Computed values

Within PET-MAD-S 1.6 (machine-learned potential), PbCdSn$_{2}$Te$_{2}$Se$_{2}$ (Pmmm) (remark: doubtful: the cell and its end members may not have kept one structure) is found to have an energy of mixing from PbCdSn2Se4 and PbCdSn2Te4 in the Pmmm structure of 39.41 meV/atom.